Calculated properties

Task: estimate the r2SCAN+U result for K2CeReO6 (P4mm, #99).
Answer: modulus of the Ce atomic spin moment with SO coupling 0.19 μB and modulus of the Re atomic spin moment with SO coupling 0.20 μB

Q: What does hybrid DFT (HSE06) give for a chemically disordered alloy of Sc0.875Lu0.125VO4 (I41/amd, #141)?
A: The theoretical E_gap is 4.2 eV.

Task: estimate the DFT (r2SCAN) result for Ti6PtC4 (Cmcm, #63).
Answer: (ρλ)_max (worst transport axis) 53.3 ×10⁻¹⁶ Ω m²

Task: estimate the DFT (r2SCAN) result for CaLaMg (P4/nmm, #129).
Answer: interband ε2 at 0.5 eV 80, interband ε2 at 0.75 eV 61, interband ε2 at 1 eV 39, interband ε2 at 1.25 eV 28, interband ε2 at 1.5 eV 19 and interband ε2 at 2 eV 13